Q: What does DFT-PBEsol give for tetragonal WPtCd (P4/nmm, #129)?
A: The unit cell volume (Z = 2) is 99.38 Å³.

Task: estimate the AM05 result for rutile TiO2 (P42/mnm, #136).
Answer: unit cell volume (6 atoms) 62.47 Å³

Q: What does DFT (LDA) give for tetragonal GaIn4P2As3 (I-4m2, #119)?
A: The unit cell volume is 507.3 Å³ and the number of formula units Z is 2.

Q: What does HSE06+D3 give for orthorhombic GaOCl (Pca21, #29)?
A: The unit cell volume (12 atoms) is 235.1 Å³.